DFT results

## NaLiZnTe2 in P3m1
r2SCAN+rVV10 results
shear modulus: 17 GPa
Young's modulus: 42 GPa

## Ni2 O14 Re2 Te1 Ti1 in No. 143
r2SCAN+U+rVV10 results
shear modulus: 37 GPa
Young's modulus: 92 GPa

## Cr2 Mo6 V3 in No. 12
r2SCAN meta-GGA results
shear modulus: 103 GPa
Young's modulus: 263 GPa
Poisson ratio: 0.28
density: 8.67 g/cm³
hydrostatic bulk modulus: 201 GPa
universal anisotropy index: 0.39

## N1 Ta1 Ti1 in No. 31
DFT (PBEsol) results
shear modulus: 145 GPa
Young's modulus: 365 GPa

## Mo1 O6 Rh2 in No. 162
r2SCAN meta-GGA results
shear modulus: 117 GPa
Young's modulus: 306 GPa
Poisson ratio: 0.31
density: 7.08 g/cm³
hydrostatic bulk modulus: 260 GPa
universal anisotropy index: 1.5

## CaYMg14 in P-6m2
r2SCAN meta-GGA results
shear modulus: 9.1 GPa
Young's modulus: 25.3 GPa
Poisson ratio: 0.39
density: 1.98 g/cm³
hydrostatic bulk modulus: 36.9 GPa
universal anisotropy index: 16

## Ba2 Sb2 Zn1 in No. 36
r2SCAN+rVV10 results
shear modulus: 18.4 GPa
Young's modulus: 46.8 GPa
Poisson ratio: 0.27
density: 5.39 g/cm³
hydrostatic bulk modulus: 33.9 GPa
universal anisotropy index: 0.87

## PdC₁₀N₂H₁₀Cl₂ in No. 2
r2SCAN+rVV10 results
shear modulus: 5.3 GPa
Young's modulus: 14.0 GPa
Poisson ratio: 0.33
density: 2.05 g/cm³
hydrostatic bulk modulus: 12.5 GPa
universal anisotropy index: 2.8

## O8 Si1 Sn6 in No. 216
r2SCAN meta-GGA results
shear modulus: 21.8 GPa
Young's modulus: 55.9 GPa
Poisson ratio: 0.28
density: 5.19 g/cm³
hydrostatic bulk modulus: 42.4 GPa
universal anisotropy index: 0.62

## Rh2HfSi in Cmcm
r2SCAN meta-GGA results
shear modulus: 67.9 GPa
Young's modulus: 184 GPa
Poisson ratio: 0.36
density: 11.3 g/cm³
hydrostatic bulk modulus: 216 GPa
universal anisotropy index: 3.7

## Li2CeP2 in P-3m1
r2SCAN+rVV10 results
shear modulus: 38 GPa
Young's modulus: 93 GPa

## Ca3MgZn in Cmcm
r2SCAN meta-GGA results
shear modulus: 16.9 GPa
Young's modulus: 41.5 GPa
Poisson ratio: 0.23
density: 2.27 g/cm³
hydrostatic bulk modulus: 25.5 GPa
universal anisotropy index: 0.71